formula; symmetry; case; functional; remark; result
SrMoN3; P1; Sr vacancy, site 1a at 0.06 0.54 0.47; r2SCAN with HSE06 band edges; further charges may be stable; "transition level above valence band (-1/-2) 1.03 eV; transition level below conduction band (-1/-2) 0.39 eV"
cubic Mg2Ge; -; native Ge interstitial; DD-RSH-CAM; further charges may be stable; "transition level above valence band (+2/+1) 0.45 eV; transition level below conduction band (+2/+1) 0.04 eV; transition level above valence band (+1/0) 0.49 eV; transition level below conduction band (+1/0) 0.00 eV"
Ag3BiO3; I41; Sn on Bi's site, site 8b at 0.1 0.78 0.63; DFT-HSE06; -; "transition level above valence band (+1/-1) 1.48 eV; transition level below conduction band (+1/-1) 1.14 eV"
BaHgSe2; Pmc21; Hg on Se's site, site 2a at 0 0.23 0.62; r2SCAN+rVV10 with HSE06 band edges; -; "transition level above valence band (+2/0) 1.10 eV; transition level below conduction band (+2/0) 0.47 eV; transition level above valence band (0/-2) 1.43 eV; transition level below conduction band (0/-2) 0.13 eV"
InSiSe3; P-31m; Se monovacancy; DFT-HSE06; -; "transition level above valence band (+2/+1) 0.45 eV; transition level below conduction band (+2/+1) 1.18 eV; transition level above valence band (+1/0) 0.73 eV; transition level below conduction band (+1/0) 0.90 eV"
PdGeSeS2; C2/m; S monovacancy, Wyckoff position 4i (0.13, 0, 0.96); DFT-HSE06; -; "transition level above valence band (+2/0) 0.46 eV; transition level below conduction band (+2/0) 1.58 eV; transition level above valence band (0/-1) 1.39 eV; transition level below conduction band (0/-1) 0.65 eV; transition level above valence band (-1/-2) 1.79 eV; transition level below conduction band (-1/-2) 0.25 eV"
ZnGa3ON3; P1; Ga monovacancy, Wyckoff site 1a, x = 0.5, y = 0.0, z = 0.51; r2SCAN with HSE06 band edges; further charges may be stable; "transition level above valence band (+3/+1) 0.84 eV; transition level below conduction band (+3/+1) 1.77 eV; transition level above valence band (+1/0) 1.23 eV; transition level below conduction band (+1/0) 1.38 eV; transition level above valence band (0/-1) 1.43 eV; transition level below conduction band (0/-1) 1.18 eV"
Ba4In2Te2Se5; P4/mbm; Sn on In's site; r2SCAN+rVV10 with HSE06 band edges; -; "transition level above valence band (+1/0) 1.43 eV; transition level below conduction band (+1/0) 1.24 eV; transition level above valence band (0/-1) 1.68 eV; transition level below conduction band (0/-1) 0.99 eV"
ilmenite TiSnO3; -; H in an interstitial position; DD-RSH-CAM; -; "transition level above valence band (+1/0) 1.54 eV; transition level above valence band (0/-1) 2.06 eV"
AgHg2AlTe4; I-42m; Hg-on-Ag antisite; r2SCAN+rVV10 with HSE06 band edges; -; "transition level above valence band (+1/0) 0.96 eV; transition level below conduction band (+1/0) 0.00 eV"
alpha-Ga4GeO8; -; Si at the Ga position, Wyckoff position 4i (0.46, 0, 0.28); DFT-HSE06; -; "transition level above valence band (+1/0) 4.24 eV; transition level below conduction band (+1/0) 0.04 eV"
Al2MoO6; P42/mnm; Ni at the Mo position; r2SCAN with HSE06 band edges; further charges may be stable; "transition level above valence band (-1/-2) 1.15 eV; transition level below conduction band (-1/-2) 1.06 eV"
α-Al2O3; R-3c; complex of C at the O position and C at the O position; DFT-HSE06; a level of C_O–C_O may be missing; "transition level above valence band (-1/-2) 5.30 eV; transition level below conduction band (-1/-2) 2.81 eV"
zinc-blende SiGe; -; Si monovacancy, ordered alloy; DFT-r2SCAN; at or just beyond a band edge in HSE06; transition level above valence band (+2/+1) -0.26 eV
Sr4As2O; I4/mmm; interstitial Sr; r2SCAN+rVV10 with HSE06 band edges; further charges may be stable; "transition level above valence band (+2/+1) 1.81 eV; transition level below conduction band (+2/+1) 0.02 eV; transition level below conduction band (+1/0) 0.01 eV"
Ba3In2P4; C2/c; interstitial P; r2SCAN+rVV10 with HSE06 band edges; -; "transition level above valence band (+1/0) 0.60 eV; transition level below conduction band (+1/0) 1.22 eV; transition level above valence band (0/-1) 0.72 eV; transition level below conduction band (0/-1) 1.10 eV"
β-GaSe; P63/mmc; N on Se's site; DFT-HSE06; -; "transition level above valence band (0/-1) 0.24 eV; transition level below conduction band (0/-1) 1.64 eV"
Ag2SnSe2S; Cmc21; Sn-on-Ag antisite; DFT-HSE06; further charges may be stable; "transition level above valence band (+1/0) 0.80 eV; transition level below conduction band (+1/0) 0.01 eV"
Cu3PSe2S2; Pmn21; N at the S position; r2SCAN with HSE06 band edges; -; "transition level above valence band (0/-1) 0.06 eV; transition level below conduction band (0/-1) 1.51 eV"
Ba4PtTi2O10; Cmce; Al at the Ti position; DFT-HSE06; further charges may be stable; "transition level above valence band (+1/-1) 0.57 eV; transition level below conduction band (+1/-1) 3.13 eV"
Na2Li(NH2)3; P42/m; Li monovacancy; DD-RSH-CAM; further charges may be stable; "transition level above valence band (0/-1) 2.25 eV; transition level below conduction band (0/-1) 3.95 eV"
V2O5; Cc; O monovacancy, Wyckoff site 4a, x = 0.52, y = 0.16, z = 0.02; DFT-HSE06; further charges may be stable; "transition level above valence band (+2/+1) 1.55 eV; transition level below conduction band (+2/+1) 1.42 eV"
diamond-cubic Ge; Fd-3m; interstitial K; r2SCAN with HSE06 band edges; -; "transition level above valence band (+1/0) 0.76 eV; transition level below conduction band (+1/0) 0.00 eV"
Hf2RhIrAs2; Pm; O at the As position, Wyckoff site 1a, x = 0.88, y = 0, z = 0.63; r2SCAN with HSE06 band edges; further charges may be stable; "transition level above valence band (0/-1) 0.12 eV; transition level below conduction band (0/-1) 0.44 eV"
Si5O(PO4)6; R-3; interstitial Si; r2SCAN with HSE06 band edges; -; "transition level above valence band (-1/-2) 6.69 eV; transition level below conduction band (-1/-2) 1.16 eV"
Er2Ge2O7; P41212; Mg at the Er position; DD-RSH-CAM; 4f levels left out; "transition level above valence band (+1/0) 2.22 eV; transition level below conduction band (+1/0) 5.33 eV; transition level above valence band (0/-1) 2.68 eV; transition level below conduction band (0/-1) 4.87 eV"
Zr(PO4)F; C2/c; F-on-O antisite, 8f site, fractional coordinates 0.16, 0.01, 0.41; DFT-HSE06; -; "transition level above valence band (+1/-1) 4.58 eV; transition level below conduction band (+1/-1) 1.55 eV"
In3GaP4; P-43m; Si at the Ga position; DFT-HSE06; -; "transition level above valence band (+1/0) 1.57 eV; transition level below conduction band (+1/0) 0.00 eV"
GeSeS; P21/c; Se monovacancy; DFT-HSE06; -; "transition level above valence band (+2/0) 0.59 eV; transition level below conduction band (+2/0) 2.02 eV; transition level above valence band (0/-1) 2.11 eV; transition level below conduction band (0/-1) 0.50 eV; transition level above valence band (-1/-2) 2.14 eV; transition level below conduction band (-1/-2) 0.48 eV"
Mg2ZnN2; I4/mmm; native Mg interstitial; DFT-HSE06; further charges may be stable; "transition level above valence band (+2/+1) 1.18 eV; transition level below conduction band (+2/+1) 0.15 eV; transition level above valence band (+1/0) 1.29 eV; transition level below conduction band (+1/0) 0.04 eV"
NbS4; C2/c; P at the S position, 8f site, fractional coordinates 0.25, 0.44, 0.56; r2SCAN+rVV10 with HSE06 band edges; -; "transition level above valence band (0/-1) 0.68 eV; transition level below conduction band (0/-1) 0.93 eV"
Bi2In4S9; P-3c1; S-on-Bi antisite; DD-RSH-CAM; further charges may be stable; "transition level above valence band (+1/-1) 0.85 eV; transition level below conduction band (+1/-1) 1.19 eV; transition level above valence band (-1/-3) 1.48 eV; transition level below conduction band (-1/-3) 0.56 eV"